Calculated properties

Tl2WCl6 in I4/mmm, tetragonal; r2SCAN; unit cell volume: 488.7 Å³; number of formula units Z: 2